First-principles data

Task: estimate the r2SCAN shifted to the HSE06 gap result for BaBi2Al4O12 (I4/m).
Answer: ordinary-ray index of refraction at a wavelength of 589 nm 2.00 and refractive index nc at 589 nm 2.04

Q: What does r2SCAN give for Cu6Hg3Sb4S12 (R3)?
A: The energy separation between the two highest valence bands is 0.00 eV.